cesium dititanate in C2/m was studied in r²SCAN, where its unit cell volume equals 323.3 Å³ and its number of atoms in the cell equals 18.

Within PBE+D3(BJ), AuAgBrI in P3m1 is found to have a unit cell volume of 341.3 Å³ and a number of formula units Z of 3.

Within GGA-PBE, hexagonal close-packed ruthenium metal is found to have a unit cell volume of 27.77 Å³ and a number of atoms in the cell of 2.

Within SevenNet-0 (machine-learned potential), HfNF in R-3m is found to have a unit cell volume (hexagonal axes, 18 atoms) of 208.6 Å³.

Within HSE06+D3(BJ), CdSnS3 in R-3 is found to have a unit cell volume (hexagonal axes, 30 atoms) of 640.3 Å³.

Within r²SCAN, Hg2Mg3SSe4 in R3m is found to have a unit cell volume (hexagonal axes) of 804.7 Å³, a number of formula units Z of 3 and a volume per atom of 26.82 Å³.

Hf3Rh6ZnGa2 in Immm was studied in GGA-PBEsol, where its unit cell volume (24 atoms) equals 360.7 Å³.

hcp Ni in P63/mmc was studied in r²SCAN, where its unit cell volume equals 21.11 Å³ and its number of atoms in the cell equals 2.

Within GGA-PBEsol, K3InBr4 in I4/mmm is found to have a unit cell volume (16 atoms) of 557.5 Å³ and a volume per atom of 34.84 Å³.

NiCuAl2 in R3m was studied in r²SCAN, where its unit cell volume (hexagonal axes) equals 156.7 Å³, its number of atoms in the cell equals 12 and its volume per atom equals 13.06 Å³.

Within r²SCAN+rVV10, Nb2PdS6 in C2/m is found to have a unit cell volume (Z = 2) of 350.3 Å³.

Sn2Ge3C in Cm was studied in GGA-PBEsol, where its unit cell volume (Z = 2) equals 262.8 Å³ and its volume per atom equals 21.90 Å³.

Within r²SCAN+U+rVV10, RbBiMnCl6 in P-31c is found to have a unit cell volume (18 atoms) of 566.3 Å³.

Within r²SCAN, Pb2ZrTiO6 in Amm2 is found to have a unit cell volume (20 atoms) of 275.0 Å³.

Within LAK, Na2PdO6 in R-3 is found to have a unit cell volume (hexagonal axes, Z = 3) of 304.9 Å³.

CeRh3B in Pm-3m was studied in GGA-PBEsol, where its unit cell volume equals 72.95 Å³ and its number of atoms in the cell equals 5.

Within rVV10, rock salt tantalum mononitride is found to have a unit cell volume of 88.48 Å³ and a number of formula units Z of 4.

Sc3InSe4 in Cmmm was studied in r²SCAN+rVV10, where its unit cell volume (16 atoms) equals 357.1 Å³ and its volume per atom equals 22.32 Å³.

α-bismuth trioxide was studied in r²SCAN, where its unit cell volume equals 334.0 Å³, its number of formula units Z equals 4 and its volume per atom equals 16.70 Å³.

Within GGA-PBEsol, Ge5Si4C3 in Pm is found to have a unit cell volume (12 atoms) of 194.2 Å³.

gallium(III) antimonide-I was studied in GGA-PBEsol, where its unit cell volume equals 228.7 Å³ and its number of atoms in the cell equals 8.

Within HISS, beta-Ga2O3 in C2/m is found to have a unit cell volume (Z = 4) of 206.6 Å³ and a volume per atom of 10.33 Å³.

Ba2ThN2 in R-3m was studied in r²SCAN+U, where its unit cell volume (hexagonal axes) equals 393.9 Å³ and its number of formula units Z equals 3.

Hf2WB6 in R-3m was studied in r²SCAN, where its unit cell volume (hexagonal axes) equals 254.6 Å³ and its number of formula units Z equals 3.

RuP3 in P-1 was studied in r²SCAN, where its unit cell volume equals 244.8 Å³, its number of formula units Z equals 4 and its volume per atom equals 15.30 Å³.

Within r²SCAN+D3(BJ), CaZn2As2 in P-3m1 is found to have a unit cell volume (5 atoms) of 101.9 Å³.

Within GGA-PBE, TaVCo in Amm2 is found to have a unit cell volume of 332.4 Å³ and a number of formula units Z of 8.

LiNaGa2S4 in I-4 was studied in r²SCAN (remark: doubtful: two programs disagree under PBEsol), where its unit cell volume equals 346.2 Å³ and its number of formula units Z equals 2.

CuInCrTe3 in P21/m was studied in r²SCAN+rVV10, where its unit cell volume (12 atoms) equals 303.8 Å³ and its volume per atom equals 25.32 Å³.

Ta3Ti5 in P4/mmm was studied in r²SCAN, where its unit cell volume equals 139.6 Å³, its number of formula units Z equals 1 and its volume per atom equals 17.45 Å³.

Co4P4Se3S in R3 was studied in r²SCAN, where its unit cell volume (hexagonal axes, 36 atoms) equals 509.6 Å³ and its volume per atom equals 14.16 Å³.

Mg2La4TlGaN2 in I4/mmm was studied in HISS, where its unit cell volume (Z = 2) equals 465.7 Å³ and its volume per atom equals 23.28 Å³.